Simulation summary

Ti2Cu(103) surface (I4/mmm, No. 139) (top layer Ti2Cu, then Ti2Cu) was studied in r²SCAN, where its work function φ equals 4.2 eV. Y4AuAl12(110) surface (Im-3m, No. 229) (top layer a half-occupied layer of Al, then 2 Al and Y2Al2) was studied in r²SCAN, where its work function φ equals 4.1 eV. Within r²SCAN+rVV10, Tb6CoTe2(001) surface (Pmc2_1, No. 26) (top layer a half-occupied layer of Tb, then Tb and Tb) is found to have a work function φ of 3.2 eV. Within r²SCAN, Sr3Ru2O9(110) surface (P-1, No. 2) (top layer O, then Sr2O4, O and 2 O) is found to have a work function φ of 4.9 eV. Within GGA-PBEsol, a (10-11) surface slab of Ba4Au3 (about 9 Å thick, with Sr for the outermost Ba) is found to have a work function φ of 2.7 eV. Within r²SCAN, SrAg2Si2(101) surface (I4/mmm, No. 139) (top layer a half-occupied layer of Sr, then Ag) is found to have a work function φ of 2.4 eV. Within r²SCAN, CuPt-type PtAg(0001) surface (top layer Ag, then Pt) is found to have a work function φ of 4.7 eV. TaPt5Al(111) surface (P4/mmm, No. 123) was studied in r²SCAN, where its work function φ equals 5.0 eV. Within r²SCAN+rVV10, BaAg2VSe3S(01-1) surface (P1, No. 1) (top layer a half-occupied layer of Ba, then Se) is found to have a work function φ of 3.7 eV. WZnAl2(100) surface (I-4m2, No. 119) (7.4 Å film) was studied in SCAN+rVV10, where its work function φ equals 4.4 eV. Within BEEF-vdW, the (110) surface of Nb2Ru3Al (P4/mmm) (8.7 Å film) is found to have a work function φ of 4.6 eV. ReMn2B(001) surface (Cmcm, No. 63) was studied in r²SCAN, where its work function φ equals 3.6 eV. Within r²SCAN+SOC, YPd2Ga(001) surface (Pnma, No. 62) (8.3 Å film) is found to have a work function φ of 3.7 eV. Within r²SCAN, the (111) surface of Co7Ga (Fm-3m) (ending in Co3Ga over 4 Co) is found to have a work function φ of 4.7 eV. anti-Th3P4-type Pr4Bi3(211) surface (top layer Pr, then Bi) was studied in r²SCAN+rVV10, where its work function φ equals 2.4 eV. HfCoGa(10-10) surface (P-62m, No. 189) (top layer a half-occupied layer of Ga, then HfCoGa) was studied in r²SCAN, where its work function φ equals 4.3 eV. Within r²SCAN, Mg5Al7O16(100) surface (P2/m, No. 10) (top layer a half-occupied layer of O, then Mg2Al2O4, 2 O, 2 Al, 2 O, Mg2Al2O4, 2 O and MgAl) is found to have a work function φ of 6.4 eV. cubic LuCu5(100) surface (top layer a half-occupied layer of Cu, then Cu) was studied in r²SCAN, where its work function φ equals 4.2 eV. Within r²SCAN+rVV10, Sc3SiTe2(131) surface (C2/m, No. 12) is found to have a work function φ of 3.7 eV. Within r²SCAN, NiZr2N2(001) surface (I4/mmm, No. 139) (no spin) is found to have a work function φ of 3.0 eV. Within r²SCAN, OsPtAl2(111) surface (P4/mmm, No. 123) is found to have a work function φ of 5.0 eV. Within r²SCAN, Sr3Tl5(001) surface (Cmcm, No. 63) (top layer Tl, then 2 Sr) is found to have a work function φ of 3.2 eV. Fe5Ni2(001) surface (I4/mmm, No. 139) was studied in r²SCAN, where its work function φ equals 4.2 eV. Within DFT-LDA, Rh3Ga(100) surface (I4/mmm, No. 139) (3.8 Å film) is found to have a work function φ of 5.2 eV.